Computed values

When MgAg3 (P63/mmc) is calculated with DFT (r2SCAN), the formation energy is -0.12 eV per atom.
When PdB2S4O16 (P-1) is calculated with r2SCAN+rVV10, the elastic constant (C11) is 32.0 GPa, the elastic constant (C12) is 10.0 GPa, the elastic constant (C13) is 17.3 GPa, the elastic constant (C22) is 91.9 GPa, the elastic constant (C23) is 35.6 GPa and the elastic constant (C33) is 69.2 GPa.
When Ca4AsNSe (I4mm) is calculated with DFT (r2SCAN), the largest Pockels coefficient is 2.61 pm/V, the largest n3r is 42.5 pm/V and the largest n3r over the permittivity along the field is 2.77 pm/V.
We ran GW (G0W0 from PBEsol) on TiRu3 (Pm-3m) and found that its calculated band gap is 0.00 eV.
When OsHBr6 (C2/m) (at 4 GPa) is calculated with rVV10, the net magnetic moment is 0.00 μB per atom.
When CsCrP2SeS6 (C2) is calculated with r2SCAN+rVV10, the electron mass (along b) is 2.2 m_e and the electron mass (at 2° from the normal to the bc plane) is 14 m_e.
When YInGaAlN4 (Pm) is calculated with DFT (r2SCAN), the static dielectric constant is 11.6.
We ran r2SCAN+rVV10 on RbPuTe2 (P6_3/mmc) and found that its formation energy is -1.45 eV per atom.
We ran DFT (r2SCAN) on La2CF2 (P-3m1) and found that its electronic permittivity is 6.63, its ionic permittivity is 71.2, its refractive index is 2.57, its birefringence is 0.616, its reflectance below the gap is 0.194 and its electronic polarisability is 14.2 Å³ per formula unit.
We ran r2SCAN shifted to the HSE06 gap on Li8TaO6 (P-1) and found that its refractive index at long wavelengths is 1.84, its electronic permittivity is 3.38, its refractive index at 589 nm is 2.00, its birefringence at long wavelengths is 0.045, its birefringence at 589 nm is 0.194 and its onset of direct absorption at 1 per μm is 1.99 eV.
We ran DFT (r2SCAN) on NiIr3 (P-6m2) and found that its mean interband ε2 from 800 to 2500 nm is 86.
We ran r2SCAN + spin-orbit coupling on PbSb2Te4 (R-3m) (remark: The undoped crystal's own electrons and holes change the coefficient by 10 μV/K or more up to 10¹⁸ per cm³ at 300 K, up to 10¹⁹ at 600 K and up to 10²⁰ at 900 K, and the second set's often at heavier doping and lower temperature too. Those values hang on the gap, and on giving electrons and holes the same relaxation time. r2SCAN usually makes a gap too narrow. HSE06 gives these bands a gap of 0.12 eV) and found that its undoped conductivity over relaxation time (a, 300 K) is 0.35 ×10¹⁸ per Ω m s, its undoped conductivity over relaxation time (a, 600 K) is 1.7 ×10¹⁸ per Ω m s, its undoped conductivity over relaxation time (a, 900 K) is 4.2 ×10¹⁸ per Ω m s, its undoped conductivity over relaxation time (c, 300 K) is 0.036 ×10¹⁸ per Ω m s, its undoped conductivity over relaxation time (c, 600 K) is 0.23 ×10¹⁸ per Ω m s and its undoped conductivity over relaxation time (c, 900 K) is 0.96 ×10¹⁸ per Ω m s.
When a neutral Pd antisite on the Hf site (PdHf) in HfPd6In (P4/mmm) (32-atom cell) is calculated with DFT (r2SCAN), the mean outward shift of the defect site's first shell of neighbours is 0.007 Å and the largest shift of a host atom is 0.018 Å.
We ran r2SCAN+D3 on zinc-blende CdS (F-43m) and found that its isotropic shear modulus is 16.5 GPa, its isotropic Young's modulus is 45.5 GPa, its isotropic Poisson's ratio is 0.379, its elastic constant C11 is 74.4 GPa, its elastic constant C12 is 57.0 GPa and its elastic constant C13 is 57.0 GPa. In experiments on CdS (P63mc), the Young's modulus is 42 GPa. In experiments on CdS (hexagonal, P63mc), the shear modulus is 15 GPa (293 K, polycrystal average from single-crystal data) and the Poisson's ratio is 0.38 (polycrystal, 293 K).
We ran DFT (r2SCAN) on Ba3CuPtO6 (C2/c) and found that its shear modulus is 43.9 GPa, its Young's modulus is 115 GPa, its Poisson ratio is 0.31, its density is 7.37 g/cm³, its hydrostatic bulk modulus is 98.6 GPa and its universal anisotropy index is 0.37.
When LiZnPO4·H2O (Pna21) is calculated with DFT (r2SCAN), the highest phonon frequency is 3663 cm-1, the highest longitudinal phonon frequency at gamma is 3663 cm-1, the mean phonon frequency is 703 cm-1, the Debye temperature of the mean phonon frequency is 1348 K, the widest phonon gap is 1914 cm-1 and the zero point energy is 130.7 meV/atom.
When the (210) surface of Ga3AlSb4 (P-43m) (ending in Al (out of GaAl) over half a plane of Sb, half a plane of Ga and 2 Sb, from the bulk band edges) is calculated with hybrid DFT (HSE06), the surface electron affinity is 3.65 eV.
We ran DFT (r2SCAN) on Na2SrCeS4 (P2/m) and found that its electron density of states mass is 35 m_e, its effective density of conduction states at 300 K is 5.1e+21 per cm³, its distance to the next conduction band is 0.00 eV, its hole mass is 1.8 m_e, its hole density of states mass is 4.3 m_e and its effective density of valence states at 300 K is 2.3e+20 per cm³.
When Ta4WMo (P4/mmm) is calculated with PBEsol + spin-orbit coupling, the superconducting gap is 0.23 meV, the gap spread is 60 %, the London penetration depth is 37 nm, the coherence length is 320 nm, the Sommerfeld coefficient with phonon enhancement is 21 mJ/(K² mol of formula units) and the states of both spins at Fermi level is 0.97 per eV per atom.
When CuP3 (R3m) (no spin) is calculated with r2SCAN+rVV10, the volume is 17.4 Å³ per atom.
When YCu3Ni4O12 (Im-3) is calculated with r2SCAN+U, the bulk modulus is 209 GPa.
We ran DFT (r2SCAN) on PaPu2Zn6 (R-3m) and found that its unscreened plasma energy of free electrons is 3.02 eV, its least unscreened plasma energy over polarisations is 2.55 eV, its lowest plasmon is 14.07 eV, its plasmonic quality −ε1/ε2 at 633 nm is 0.10, its sunlight absorbed by an opaque piece is 38 % and its daylight through a 10 nm film is 15 %.
We ran r2SCAN+rVV10 on SiTeCl (C2/m) and found that its nearest neighbours (Si–Cl) is 2.06 Å and its nearest neighbours (Si–Te) is 2.51 Å.
When Pt2AuZn (P4/mmm) is calculated with DFT (r2SCAN), the absorption of a small sphere in water (400 to 700 nm) is 19 μm²/μm³ and the absorption of a small sphere in water (700 to 1350 nm) is 5.5 μm²/μm³.